Calculated properties

r²SCAN+rVV10 with HSE06 band edges run on ZrHf3S8 (space group R-3m), Hf_i, in the growth that favours it most (remark: further charges may be stable) finished: formation energy with Fermi level at valence band top (charge +4) = -3.99 eV
r²SCAN+rVV10 with HSE06 band edges run on MgCdGe2As4 (space group I-4), Ge on Mg's site, in the growth that favours it most finished: formation energy with Fermi level at valence band top (charge +2) = -0.10 eV, formation energy with Fermi level at valence band top (charge +1) = 0.54 eV, formation energy with Fermi level at valence band top (charge 0) = 1.34 eV, formation energy with Fermi level at valence band top (charge -1) = 3.09 eV, formation energy with Fermi level at valence band top (charge -2) = 4.48 eV